Calculated properties

When SnV4S8 [F-43m, No. 216] is calculated with r2SCAN+U and PBEsol+U, the frequency of the most intense IR-active phonon is 271 1/cm, the intensity of the strongest IR band is 426 km/mol, the sum of infrared (IR) band intensities is 2758 km/mol and the highest polar longitudinal optical phonon frequency is 407 1/cm.
We ran r2SCAN on B2 YRh and found that its free-carrier plasma frequency is 4.51 eV, its RMS Fermi velocity is 5.83 ×10⁵ m/s and its figure of merit ρ0λ is 15.1 ×10⁻¹⁶ Ω m².
We ran r2SCAN+rVV10 with HSE06 band edges on P63/mmc MoS2(0001) on Pna21 MgGeN2(010) and found that its valence-band edge of the film above that of the substrate is 0.955 eV and its conduction-band edge of the film above that of the substrate is -1.76 eV.
When CuZnGa6 [C2/m] is calculated with r2SCAN, the minimum Cu–Ga interatomic distance is 2.53 angstrom, the shortest Ga–Ga bond length is 2.55 angstrom and the minimum Zn–Ga interatomic distance is 2.56 angstrom.
When holes in BaAu2F12 [P-4m2] is calculated with HSE06+SOC, the Seebeck coefficient S at T = 900 K and doping concentration 1e+18 cm⁻³ is 815 μV K⁻¹, the Seebeck coefficient S at T = 900 K and doping concentration 1e+19 cm⁻³ is 616 μV K⁻¹, the Seebeck coefficient S at T = 900 K and doping concentration 1e+20 cm⁻³ is 418 μV K⁻¹ and the Seebeck coefficient S at T = 900 K and doping concentration 1e+21 cm⁻³ is 219 μV K⁻¹.
When Cs3IO5 [Cmcm] is calculated with r2SCANh, the calculated bandgap is 3.8 eV.
We ran PBEsol on fluorite-type NiSi2 (shear strain of +2.25% between the [110] and [001] directions) and found that its min. optical phonon freq. at Γ (imag. as negative) is 300.6 1/cm.
When Ca3LaPd2Zn4 [C2, No. 5] is calculated with PBEsol, the formation energy is -0.5 eV per atom.
We ran r2SCAN on BaLaGa4 [Immm, No. 71] and found that its La quadrupolar coupling constant CQ (absolute value) is 25.6 MHz, its La NQR frequency ν_NQR (highest line) is 5.43 MHz, its zz component of the Ga electric-field-gradient tensor in its principal axis system is 1.76 ×10²¹ V/m², its EFG asymmetry parameter η at the Ga site is 0.77, its Ga quadrupolar coupling constant CQ (absolute value) is 7.29 MHz and its Ga NQR frequency ν_NQR (highest line) is 3.99 MHz.
When Ce3NdY2N6 [C2/m, No. 12] is calculated with r2SCAN, the average volume per atom is 16 Å³ per atom.
When Sc12Fe6Bi [Im-3] is calculated with r2SCAN, the zz component of the Bi electric-field-gradient tensor in its principal axis system is 0.00 ×10²¹ V/m².
We ran r2SCAN on NdFe4Al8 [I4/mmm, No. 139] (remark: metallic, and in good metals electrons carry most of the heat) and found that its K/G is 1.30, its longitudinal wave speed cL is 6.66 km s⁻¹, its speed of sound (transverse waves) is 4.10 km s⁻¹, its average speed of sound is 4.53 km s⁻¹, its Debye temperature (ΘD) is 547 K and its minimum phonon thermal conductivity is 1.4 W/mK.